Calculated properties

ZnGa4 in No. 69 by r²SCAN => real part of the dielectric function at 633 nm -50, absorptive part ε2 of the complex permittivity for 633 nm light 15
LaSc3Au2 in No. 26 by r²SCAN => real part of the dielectric function at 633 nm -3.1, absorptive part ε2 of the complex permittivity for 633 nm light 15
LaFe2B2 in No. 139 by r²SCAN => real part of the dielectric function at 633 nm 4.5, absorptive part ε2 of the complex permittivity for 633 nm light 14
Sc3Pd2Si4 in No. 12 by r²SCAN => real part of the dielectric function at 633 nm 3.9, absorptive part ε2 of the complex permittivity for 633 nm light 20
Sr2MgPt3Si4 in No. 115 by r²SCAN => real part of the dielectric function at 633 nm -7.3, absorptive part ε2 of the complex permittivity for 633 nm light 11
Ca2Au3Bi in No. 191 by r²SCAN => real part of the dielectric function at 633 nm -3.4, absorptive part ε2 of the complex permittivity for 633 nm light 12
LaMg2AuIn in No. 107 by r²SCAN => real part of the dielectric function at 633 nm -8.3, absorptive part ε2 of the complex permittivity for 633 nm light 15
ScCu2AgGa2 in No. 164 by r²SCAN => real part of the dielectric function at 633 nm -9.4, absorptive part ε2 of the complex permittivity for 633 nm light 11